Within optB88-vdW, Al₂LaInSi (I4mm, no. 107) is found to have a cell volume (10 atoms) of 221.1 Å³ and a volume per atom of 22.11 Å³.
ordered Mg₀.₅Zn₀.₅O (P4̄m2, no. 115) was studied in BLYP, where its cell volume equals 50.99 Å³, its number of atoms in the cell equals 4 and its volume per atom equals 12.75 Å³.
Sb₂Se₂Te (C2/m, no. 12) was studied in SCAN+rVV10, where its cell volume equals 288.8 Å³ and its number of atoms in the cell equals 10.
VIr (C2/m, no. 12) was studied in r²SCAN, where its cell volume (Z = 2) equals 54.80 Å³.